Calculated properties

BaYAgSe3 [No. 63] was studied in r2SCAN, where its cell volume V (Z = 4) equals 653.5 Å³.